Calculated properties

## KMnO4 in Pnma, (210) surface, ending in O over O and KMnO2
r2SCAN meta-GGA results
occupied surface-state level above the bulk VBM: 0.27 eV
azimuthally averaged tensile surface stress: 0.4 N/m

## Y5Zn2Te2 in Cmcm
r2SCAN+rVV10 results
enthalpy of formation: -0.90 eV/atom

## Pt₆Al₂B in Fm3̄m, #225
r2SCAN meta-GGA results
g(EF): 0.46 per eV per atom

## BaLaI4 in C2/c
r2SCAN+rVV10 results
reflectance at 450 nm: 12 %
reflectance at 550 nm: 12 %
reflectance at 633 nm: 14 %
reflectance at 650 nm: 15 %